First-principles data

| Crystal | Space group | Functional | Remark | Result |
|---|---|---|---|---|
| Ag$_{2}$Zn$_{4}$AlSi | #187 | SevenNet-l3i5 (machine-learned potential) | - | volume of the conventional unit cell (8 atoms) 137.2 Å³ |
| scandium aluminate (ScAlO$_{3}$) | #155 | MACE-MPA-0 (machine-learned potential) | - | unit cell volume (hexagonal axes) 309.8 Å³; number of formula units Z 6; volume per atom 10.33 Å³ |
| CsCrICl$_{2}$ | #140 | DFT-r2SCAN | - | unit cell volume (Z = 4) 629.2 Å³; volume per atom 31.46 Å³ |
| cerium(III) vanadium(III) oxide (CeVO$_{3}$) | #221 | TPSS | doubtful | conventional cell volume (Z = 1) 58.17 Å³ |
| manganese telluride (MnTe) | #225 | CHGNet 0.3.0 (machine-learned potential) | - | volume of the unit cell 189.8 Å³; number of formula units Z 4 |
| Na$_{2}$HgI$_{4}$ | #115 | DFT-HSE06 | - | volume of the conventional unit cell (7 atoms) 318.4 Å³ |
| BaNb$_{2}$Al$_{20}$ | #227 | DFT-r2SCAN | - | unit cell volume (184 atoms) 3253 Å³ |
| LaY | #194 | DFT-PBE | - | volume of the unit cell (Z = 2) 137.7 Å³; volume per atom 34.43 Å³ |